Calculations on MFM-300(V(IV)) (C$_{16}$H$_{6}$O$_{10}$V$_{2}$) with r2SCAN+rVV10 yield a shear modulus of 14.0 GPa, a Young's modulus of 38.0 GPa, a Poisson ratio of 0.35, a density of 1.14 g/cm³, a hydrostatic bulk modulus of 41.8 GPa and a universal anisotropy index of 24. Calculations on Al$_{2}$Te$_{5}$ (aluminum telluride) [C2/m] with r2SCAN+rVV10 yield a rms displacement at 298 K (Al, a) of 0.132 Å, a rms displacement at 298 K (Al, b) of 0.118 Å, a rms displacement at 298 K (Al, c) of 0.144 Å, a rms displacement at 298 K (Te, a) of 0.137 Å, a rms displacement at 298 K (Te, b) of 0.120 Å and a rms displacement at 298 K (Te, c) of 0.138 Å. With r2SCAN meta-GGA, we obtain for Zr$_{5}$Co$_{2}$Au intermetallic [I4/mcm] a states at the Fermi level of 0.68 per eV per atom. Calculations on Al$_{Ti}$ in SrMg$_{3}$TiN$_{4}$ (strontium magnesium titanium nitride) [I4$_{1}$/a] with r2SCAN with HSE06 band edges (remark: further charges may be stable) yield a zero phonon line (electron capture at charge 0) of 2.94 eV, a relaxation energy (electron capture at charge 0) of 0.46 eV, a mean phonon energy (electron capture at charge 0) of 62 meV, a lower bound on the Huang Rhys factor (electron capture at charge 0) of 7.4, a classical barrier to nonradiative capture (electron capture at charge 0) of 3.32 eV and an emission peak if radiative (electron capture at charge 0) of 2.48 eV. Calculations on the 99Ru Mössbauer spectrum of VCoRuAl [F-43m] with r2SCAN meta-GGA yield an isomer shift against Ru metal (Ru) of -0.01 mm/s, a quadrupole coupling (Ru) of -0.03 mm/s, a field gradient Vzz (Ru) of -0.43 ×10²¹ V/m² and a field gradient's asymmetry (Ru) of 0.00. Calculations on La$_{3}$SbSi [Cmmm] with r2SCAN+rVV10 yield an elastic constant (C44) of 23.8 GPa, an elastic constant (C55) of 31.1 GPa and an elastic constant (C66) of 33.0 GPa. Calculations on W$_{Hf}$–O$_{i}$ in monoclinic HfO$_{2}$ [P2$_{1}$/c] with HSE06 hybrid DFT (remark: the host may rearrange around W_Hf–O_i(-3); the host may rearrange around W_Hf–O_i(-4)) yield a transition level above valence band (-3/-4) of 5.64 eV. Calculations on Ba5Rh2 [C2/c] with r2SCAN meta-GGA yield an elastic constant (C11) of 25.6 GPa, an elastic constant (C12) of 12.3 GPa, an elastic constant (C13) of 13.4 GPa, an elastic constant (C22) of 32.5 GPa, an elastic constant (C23) of 11.9 GPa and an elastic constant (C33) of 32.4 GPa.